Simulation summary

PBEsol predicts that Cd2B (P-3m1) has a unit cell volume of 94.57 Å³ and a number of formula units Z of 2.